First-principles data

Task: estimate the r²SCAN+rVV10 result for Zn<sub>2</sub>BrCl<sub>3</sub> [Pmm2].
Answer: energy above the ground-state hull 4 meV atom⁻¹, cohesive energy 2.78 eV atom⁻¹ and volumetric mass density 3.56 g cm⁻³

Q: What does r²SCAN+rVV10 give for K<sub>3</sub>Er<sub>3</sub>NpS<sub>8</sub> [R-3m] (remark: 4f levels left out)?
A: The energy above the ground-state hull is 11 meV atom⁻¹, the volumetric mass density is 4.62 g cm⁻³ and the total magnetic moment without the 4f contribution is 0.00 μB per formula unit.

Q: What does r²SCAN+rVV10 give for C6H6N2O4 [Pc]?
A: The energy above the ground-state hull is 148 meV atom⁻¹, the cohesive energy is 5.06 eV atom⁻¹ and the volumetric mass density is 1.78 g cm⁻³.

Task: estimate the r2SCAN result for CaPd(BO<sub>3</sub>)<sub>2</sub> [R-3].
Answer: energy above the ground-state hull 20 meV atom⁻¹, cohesive energy 5.74 eV atom⁻¹ and volumetric mass density 4.16 g cm⁻³